Simulation summary

In3ClF2 (space group R3), carriers: holes / HSE06 / m_h* in the lightest direction (HSE06) 0.75 m0 / HSE06 hole effective mass along the heaviest direction 1.05 m0 / m*_DOS,h (HSE06) 1.20 m0 / assured m*_DOS,h (HSE06) 1.20 m0 / N_v*K* for holes (HSE06) 1.5 / assured valence-band Fermi surface complexity factor N_v*K* from HSE06 1.5